MgMn₆Sn₆ (#191)
functional: r2SCAN
conventional cell volume: 248.0 Å³
number of atoms in the cell: 13

Pd₃PtTi₄ (#42)
functional: r2SCAN
conventional cell volume: 494.9 Å³
number of formula units Z: 4

LiMgP (#186)
functional: r2SCAN
conventional cell volume: 108.4 Å³
number of atoms in the cell: 6

CrNTi₂ (#160)
functional: optPBE-vdW
conventional cell volume (hexagonal axes): 152.3 Å³
number of atoms in the cell: 12